DFT results

HISS gives NbNi in P4/mmm a volume of the unit cell of 27.61 Å³, a number of formula units Z of 1 and a volume per atom of 13.80 Å³.
r2SCAN+rVV10 predicts that zinc citrate dihydrate (C12H14O16Zn3) in P-1 has a cell volume of 413.1 Å³ and a number of formula units Z of 1.
HSE06 gives magnesium tin nitride (MgSnN2) in P-4m2 a unit cell volume (4 atoms) of 55.16 Å³.
r2SCAN gives KTl2PaF8 in I-4m2 a cell volume of 448.6 Å³ and a number of formula units Z of 2.
HSE06+D3 predicts that C6H8N2O2 in P2_1/c has a volume of the unit cell (Z = 2) of 311.0 Å³.
PBEsol gives Ta2CrRu3 in R-3m a unit cell volume (hexagonal axes, Z = 3) of 263.4 Å³ and a volume per atom of 14.63 Å³.
r2SCAN+D3(BJ) gives indium selenide bromide (InSeBr) in P3m1 a unit cell volume (3 atoms) of 85.02 Å³.
r2SCAN+D3(BJ) gives zirconium triselenide (ZrSe3) in P2_1/m a unit cell volume of 191.6 Å³ and a number of atoms in the cell of 8.